Task: estimate the r2SCAN result for Sc6MnAl2 (P-62m, No. 189).
Answer: interband part of Im ε(ω) at a photon energy of 0.5 eV 44, interband part of Im ε(ω) at a photon energy of 0.75 eV 39, interband part of Im ε(ω) at a photon energy of 1 eV 35, interband part of Im ε(ω) at a photon energy of 1.25 eV 26, interband part of Im ε(ω) at a photon energy of 1.5 eV 21 and interband part of Im ε(ω) at a photon energy of 2 eV 13

When MnI2 (P-3m1) is measured, the formation enthalpy is -59 kcal/mol (298 K).
Task: estimate the vdW-DF3-opt2 result for CdI2-type MnI2.
Answer: ΔHf -0.40 eV atom⁻¹